First-principles data

HSE06+SOC run on D022 TaAl3 (space group I4/mmm) finished: equilibrium electron-hole pair density of the undoped crystal at 300 K = 3.1e+20 cm^-3, equilibrium electron-hole pair density of the undoped crystal at 600 K = 3.8e+20 cm^-3, equilibrium electron-hole pair density of the undoped crystal at 900 K = 4.6e+20 cm^-3